Calculated properties

When orthorhombic perovskite barium titanate is calculated with DFT-LDA, the unit cell volume (10 atoms) is 122.7 Å³.

We ran GGA-PBE on strontium cerate (SrCeO₃) (P3m1, No. 156) and found that its unit cell volume is 78.56 Å³, its number of formula units Z is 1 and its volume per atom is 15.71 Å³.

When BAlP₂ (R3m, No. 160) is calculated with GGA-PBEsol, the unit cell volume (hexagonal axes) is 189.9 Å³ and the number of atoms in the cell is 12.

When Ta4MnNb5Ni2 (C2/m) is calculated with GGA-PBEsol, the unit cell volume (24 atoms) is 385.4 Å³ and the volume per atom is 16.06 Å³.